With r2SCAN+rVV10, we obtain for the K₂MoO₂F₄ (010) surface in #8 a surface energy of 0.48 J/m².
With DFT (PBEsol), we obtain for Hf₄Ir₃Au in #6 a density of states within about 0.2 eV of the Fermi level of 0.625 states/eV per atom.
Calculations on K₃Y₂ScS₆ in #12 with r2SCAN+rVV10 yield an electron effective mass of 0.66 electron masses.
Calculations on tetragonal MgGeP₂(110) grown on tetragonal AgAlS₂(110) with r2SCAN+rVV10 yield a work of separation of 1.60 J/m², a shortest distance across of 2.31 Å and an interface dipole of -0.28 eV.